{"compound": "Mn3Cu3SiAs2", "space_group": "P-62m, #189", "method": "r2SCAN", "cell volume (18 atoms) [Å³]": 259.9}
{"compound": "CaAg3Ga2", "space_group": "Cmmm, #65", "method": "PET-OMAD-S (machine-learned potential)", "cell volume (Z = 2) [Å³]": 227.2}
{"compound": "LiCdPtSn", "space_group": "F-43m", "method": "PET-MAD-S 1.6 (machine-learned potential)", "cell volume [Å³]": 276.7, "number of formula units Z": 4}
{"compound": "MnCuB8", "space_group": "C2/m, #12", "method": "PBEsol", "cell volume (20 atoms) [Å³]": 154.1}
{"compound": "Y2P", "space_group": "R-3m, #166", "method": "r2SCAN+rVV10", "cell volume (hexagonal axes) [Å³]": 247.1, "number of atoms in the cell": 9}
{"compound": "Ti2Ga", "space_group": "P63/mmc", "method": "PBEsol", "cell volume [Å³]": 93.41, "number of formula units Z": 2}
{"compound": "CoFe5O8", "space_group": "Pmna, #53", "method": "r2SCAN+U", "cell volume (Z = 2) [Å³]": 298.2, "volume per atom [Å³]": 10.65}
{"compound": "Mo2CoB2", "space_group": "Immm", "method": "PBEsol", "cell volume [Å³]": 100.3, "number of formula units Z": 2, "volume per atom [Å³]": 10.03}